Computed values

formula  space group  system  method  computed smallest direct gap [eV]
BaMgAg₂Ta₂O₈  P3̄  -  B1WC  3.964
Rb₃NaAuICl₂  Pm  [100], [010] shear strain component = +2.25%  PBEsol+D3  3.098
Mg2C3  C2/m  +3.6% uniaxial strain along [001]  DD-RSH-CAM  3.020
Li₄CaAs₂  R3̄m  -  r2SCAN meta-GGA  2.293